Computed values

We ran v2-sregTM on orthorhombic HgMgTe5Zn3 [Imm2] and found that its hole mass (harmonic mean over directions) is 0.250 m_e.
We ran vdW-DF2 on rhombohedral LiLuS2 [R-3m] and found that its hole mass (harmonic mean over directions) is 0.925 m_e, its shear modulus (Hill average) is 29.78 GPa, its Young's modulus (Hill average) is 74.29 GPa, its elastic constant C11 is 115.2 GPa and its elastic constant C12 is 29.05 GPa.